DFT results

r2SCAN+rVV10 predicts that CaLa3Sb4 (space group No. 221) has an absorption of a small sphere in water (400 to 700 nm) of 12 μm²/μm³ and an absorption of a small sphere in water (700 to 1350 nm) of 9.8 μm²/μm³.

EAM (force field) gives Pd2Pb (space group No. 194) (-1% isotropic strain within the (0001) plane) an energy relative to the unstrained cell of 2.509 meV/atom and a mean in-plane stress, positive in tension of -2.100 GPa.

r2SCAN+rVV10 predicts that CsPbGaSe3 (space group No. 63) has an energy above hull of 73 meV/atom, a cohesive energy of 3.44 eV/atom, a density of 5.51 g/cm³ and a formation energy with spin-orbit coupling of -0.900 eV/atom.

DFT-r2SCAN gives the (100) face of BaSrCu2O4 (space group No. 123) a surface energy of 0.92 J/m2.

DFT (LDA) predicts that the (100) face of AgZn2BO4 (space group No. 121) (d_slab = 11.8 Å) has a calculated band gap of 0.63 eV.

DFT-r2SCAN gives NbPt3 (space group No. 59) (for T = 600 K) (remark: metallic, and in good metals electrons carry most of the heat; the lattice part leaves out scattering by electrons, so may be too high) a lattice thermal conductivity of 2.3 W/(m K), an isotopically pure lattice thermal conductivity of 2.3 W/(m K), a lattice thermal conductivity in 100 nm grains of 2.0 W/(m K), a lattice thermal diffusivity of 0.89 mm²/s, an isochoric heat capacity of 2.62 MJ/(m³ K) and a heat capacity weighted anharmonic linewidth percent of frequency of 2.5.

r2SCAN with HSE06 band edges predicts that Al on Zn's site in Ag2ZnSiS4 (space group Pmn21) (in the growth that favours it most) (remark: further charges may be stable) has a formation energy with Fermi level in mid gap of 0.84 eV.

DFT-r2SCAN gives the 151Eu Mössbauer spectrum of Li2EuSiO4 (space group I-42m) an isomer shift against EuF3 (Eu) of -12.9 mm/s, a quadrupole coupling (Eu) of -0.54 mm/s, a field gradient Vzz (Eu) of -0.43 ×10²¹ V/m² and a field gradient's asymmetry (Eu) of 0.00.

DFT-r2SCAN gives Cs2Zn2O3 (space group No. 12) a mean Bader basin volume (Cs) of 31.0 Å³, a mean Bader basin volume (Zn) of 11.1 Å³ and a mean Bader basin volume (O) of 15.4 Å³.

DFT-r2SCAN predicts that MnCo2AlGe2 (space group No. 164) has a density of 7.32 g/cm³, an energy above competing phases of 181 meV/atom, a cohesive energy of 4.12 eV/atom and a states at Fermi level of 0.44 per eV per atom.

HSE06 + spin-orbit coupling predicts that electrons in Ba3MoO6 (space group R-3) has a Seebeck coefficient at 900 K (doping 1e+18 per cm³) of -754 μV/K, a Seebeck coefficient at 900 K (doping 1e+19 per cm³) of -555 μV/K, a Seebeck coefficient at 900 K (doping 1e+20 per cm³) of -357 μV/K and a Seebeck coefficient at 900 K (doping 1e+21 per cm³) of -166 μV/K.

PBE0-1/3 gives CuZrF6 (space group P-1) a magnetic moment of 0.12 μB/atom.

DFT-r2SCAN gives Hf7Al3B20 (space group No. 191) a surface energy of the lowest termination of the easiest face of 1.27 J/m².

r2SCAN + spin-orbit coupling gives hole-type charge carriers in olivine-type MgAl2S4 a Seebeck coefficient at 600 K (doping 1e+18 per cm³) of 756 μV/K, a Seebeck coefficient at 600 K (doping 1e+19 per cm³) of 558 μV/K, a Seebeck coefficient at 600 K (doping 1e+20 per cm³) of 361 μV/K and a Seebeck coefficient at 600 K (doping 1e+21 per cm³) of 172 μV/K.

r2SCAN+U predicts that Sc2V2O7 (space group No. 12) has an effective density of valence states at 300 K of 1.2e+20 per cm³, a distance to the next valence band of its spin of 0.07 eV and a distance to the valence top of the other spin of 2.62 eV.

DFT-r2SCAN predicts that Y2InGe2 (space group No. 127) has a permittivity at 633 nm (ε1) of -2.4 and a permittivity at 633 nm (ε2) of 25.